Task: estimate the DFT-r2SCAN result for orthorhombic HoPtGe in No. 62.
Answer: density of states at the Fermi energy including spin-orbit interaction 0.39 per eV per atom